crystal, symmetry, method, result
BaSrPb6, Fm-3m, DFT-PBE, volume of the unit cell 1057 Å³; number of atoms in the cell 32
Zn₉La₂Sr, No. 166, DFT-r2SCAN, volume of the conventional unit cell (hexagonal axes) 708.1 Å³; number of atoms in the cell 36; volume per atom 19.67 Å³